compound & space group & functional & remark & result \\
\hline
monoclinic Sn$_{3}$NbS$_{2}$Se$_{6}$ & P2/m & r2SCAN+rVV10 & - & unit cell volume 300.0 Å³; number of atoms in the cell 12 \\
MgW3CN4 & R3m & r²SCAN & - & unit cell volume (hexagonal axes) 264.3 Å³; number of atoms in the cell 27 \\
tetragonal ZnAuNi$_{2}$ & P4/mmm & r²SCAN & - & unit cell volume (4 atoms) 51.32 Å³ \\
hexagonal V$_{2}$Hf$_{6}$Ge & P$\bar{6}$m2 & r²SCAN & - & unit cell volume 539.5 Å³; number of atoms in the cell 27 \\
orthorhombic Sn$_{2}$GaV$_{2}$ & Cmce & r²SCAN & - & unit cell volume 713.2 Å³; number of formula units Z 8 \\
CdMg2O3 & Cm & RPBE & - & unit cell volume (24 atoms) 343.4 Å³ \\
Rb4TeSSe4 & Cm, No. 8 & GGA-PBEsol & - & unit cell volume 660.9 Å³; number of atoms in the cell 20; volume per atom 33.04 Å³ \\
tetragonal TiCu$_{3}$Te$_{4}$ & P$\bar{4}$2m & r2SCAN+rVV10 & - & unit cell volume (8 atoms) 201.2 Å³ \\
NiAgAl4 & P4/mmm & OFR2 & - & unit cell volume 99.13 Å³; number of formula units Z 1 \\
hexagonal SnCdS$_{2}$ & P6$_{3}$mc & r²SCAN & - & unit cell volume 213.2 Å³; number of atoms in the cell 8; volume per atom 26.65 Å³ \\
monoclinic Bi$_{2}$Sn$_{2}$Ni$_{3}$ & Cm & SevenNet-0 (machine-learned potential) & - & unit cell volume 277.2 Å³; number of atoms in the cell 14; volume per atom 19.80 Å³ \\
orthorhombic gold(III) oxide & Fdd2 & r²SCAN & - & unit cell volume (Z = 8) 531.2 Å³ \\
tetragonal CoIr$_{2}$W & P4/mmm & SG4 & - & unit cell volume (Z = 1) 53.74 Å³; volume per atom 13.44 Å³ \\
hexagonal Cu$_{3}$Pt$_{2}$Ca & P6/mmm & r²SCAN & - & unit cell volume (6 atoms) 96.24 Å³ \\
monoclinic MgPb$_{11}$Cs$_{12}$Br$_{24}$Cl$_{12}$ & C2/m & HSEsol & - & unit cell volume 4276 Å³; number of atoms in the cell 120; volume per atom 35.63 Å³ \\
rhombohedral CrZnO$_{3}$ & R$\bar{3}$ & HSE06 & - & unit cell volume (hexagonal axes, Z = 6) 295.4 Å³; volume per atom 9.846 Å³ \\
rhombohedral CuNi$_{2}$C$_{2}$ & R$\bar{3}$m & r2SCAN+rVV10 & - & unit cell volume (hexagonal axes, Z = 6) 281.4 Å³; volume per atom 9.380 Å³ \\
half-Heusler NiMgSb & F$\bar{4}$3m & r2SCAN+rVV10 & - & unit cell volume (Z = 4) 217.4 Å³; volume per atom 18.12 Å³ \\
tetragonal Al$_{2}$ZnAgMg & I4mm & r²SCAN & - & unit cell volume 181.4 Å³; number of formula units Z 2 \\
orthorhombic Au$_{3}$NbTa & Cmcm & GGA-PBEsol & - & unit cell volume 340.1 Å³; number of formula units Z 4 \\
orthorhombic MnFeVGeN & Fmmm & GGA-PBEsol & doubtful & unit cell volume (40 atoms) 434.5 Å³ \\
Na3MnPu2Te6 & C2/m & r2SCAN+rVV10 & - & unit cell volume 733.7 Å³; number of formula units Z 2 \\
cubic potassium tin iodide & - & PET-MAD-S 1.6 (machine-learned potential) & - & unit cell volume (Z = 1) 236.8 Å³ \\
trigonal Y$_{3}$C$_{2}$I & P$\bar{3}$m1 & PET-OMAD-S (machine-learned potential) & - & unit cell volume 120.4 Å³; number of formula units Z 1 \\